Simulation summary

PBEsol+DMFT gives MnGe4Se5 in #79 (remark: not the ground state) a largest long-lived d-shell local moment in the paramagnetic state of 4.761 Bohr magnetons and a highest instantaneous on-site magnetic moment of the d electrons of 4.787 Bohr magnetons.
PBEsol+DMFT gives CrPd8 in #139 (remark: not the ground state) a largest long-lived d-shell local moment in the paramagnetic state of 4.233 Bohr magnetons and a highest instantaneous on-site magnetic moment of the d electrons of 4.337 Bohr magnetons.